Computed values

With r²SCAN+rVV10, we obtain for cubic Li₂NaSb in Fm3̄m a volumetric mass density of 3.38 g/cc, an energy above the convex hull of competing phases of -15 meV/atom and a cohesive energy of the solid of 2.49 eV per atom. Calculations on tetragonal MnRb₂F₅ in P4/mmm with r²SCAN+U yield a volumetric mass density of 3.52 g/cc and an energy above the convex hull of competing phases of -21 meV/atom. Calculations on orthorhombic RhNdSb in Pnma with r2SCAN yield a volumetric mass density of 9.04 g/cc, an energy above the convex hull of competing phases of -43 meV/atom and a total DOS at the Fermi energy of 0.59 per eV per atom. Calculations on orthorhombic Mg₂UNa₆P in Pmmn with r2SCAN yield a volumetric mass density of 2.30 g/cc, an energy above the convex hull of competing phases of 108 meV/atom, a cohesive energy of the solid of 2.03 eV per atom and a total DOS at the Fermi energy of 0.52 per eV per atom. Calculations on tetragonal RhTi₃ in P4/mmm with PBE yield a volumetric mass density of 6.42 g/cc, an energy above the convex hull of competing phases of 40 meV/atom, a cohesive energy of the solid of 5.82 eV per atom and a total DOS at the Fermi energy of 1.41 per eV per atom. Calculations on hexagonal ordered Cs₀.₅Rb₀.₅Te in P6̄2m with r2SCAN yield a volumetric mass density of 3.80 g/cc, an energy above the convex hull of competing phases of 19 meV/atom and a cohesive energy of the solid of 2.53 eV per atom. Calculations on trigonal MnICl in P3̄m1 with r²SCAN+U yield a volumetric mass density of 4.01 g/cc and an energy above the convex hull of competing phases of 44 meV/atom. Calculations on RbRh2VSe6 in C2/m with r²SCAN+rVV10 yield a volumetric mass density of 5.11 g/cc, an energy above the convex hull of competing phases of 76 meV/atom, a cohesive energy of the solid of 4.09 eV per atom and a total DOS at the Fermi energy of 0.45 per eV per atom.